Calculated properties

PBEsol+DMFT predicts that FeLa(11-20) (space group No. 166) (5.9 Å thick layer) has an electronic heat capacity coefficient γ of 29.58 mJ/(mol K²).

PBEsol+DMFT gives Al<sub>5</sub>CoRh<sub>4</sub> (space group No. 123) an electronic heat capacity coefficient γ of 7.76 mJ/(mol K²).

PBEsol+DMFT gives FeMn<sub>3</sub>Ti<sub>2</sub> (space group No. 166) an electronic heat capacity coefficient γ of 39.390 mJ/(mol K²).

PBEsol+DMFT gives BaCoSn<sub>3</sub> (space group No. 107) (applied [110]–[001] shear of +3.6%) an electronic heat capacity coefficient γ of 7.350 mJ/(mol K²).

PBEsol+DMFT predicts that C<sub>3</sub>N<sub>3</sub>V<sub>2</sub>W<sub>4</sub> (space group No. 156) has an electronic heat capacity coefficient γ of 7.82 mJ/(mol K²).

PBEsol+DMFT gives Mo<sub>3</sub>S<sub>2</sub>Se<sub>6</sub>V (space group No. 6) ((001) in-plane biaxial strain of +2.4%) an electronic heat capacity coefficient γ of 10.75 mJ/(mol K²).

PBEsol+DMFT gives AgCoSn<sub>6</sub> (space group No. 148) an electronic heat capacity coefficient γ of 10.056 mJ/(mol K²).

PBEsol+DMFT gives AgVO3 (space group Im-3) an electronic heat capacity coefficient γ of 3.105 mJ/(mol K²).

PBEsol+DMFT predicts that alpha-B<sub>2</sub>Mo (space group No. 191) ((11-20) in-plane biaxial strain of +1.5%) has an electronic heat capacity coefficient γ of 4.275 mJ/(mol K²). When unstrained B2Mo (phase not stated) is measured, the Sommerfeld coefficient is 3.39 mJ/(mol K²).

PBEsol+DMFT predicts that Au<sub>5</sub>Pd (space group No. 123) has an electronic heat capacity coefficient γ of 4.182 mJ/(mol K²).

PBEsol+DMFT predicts that Ru6Co (space group R-3m) (at 1.5 GPa) has an electronic heat capacity coefficient γ of 42.966 mJ/(mol K²).

PBEsol+DMFT predicts that FeSn2 (space group I4/mcm) (-0.8% biaxial strain in the (001) plane) has an electronic heat capacity coefficient γ of 43.35 mJ/(mol K²).

PBEsol+DMFT gives Ni<sub>5</sub>V (space group No. 65) an electronic heat capacity coefficient γ of 18.912 mJ/(mol K²).

PBEsol+DMFT gives HfRhNiZn (space group I-4m2) an electronic heat capacity coefficient γ of 3.476 mJ/(mol K²).

PBEsol+DMFT predicts that NiRu<sub>5</sub> (space group No. 123) has an electronic heat capacity coefficient γ of 22.380 mJ/(mol K²).

PBEsol+DMFT predicts that AlFeNiTa (space group No. 119) has an electronic heat capacity coefficient γ of 12.588 mJ/(mol K²).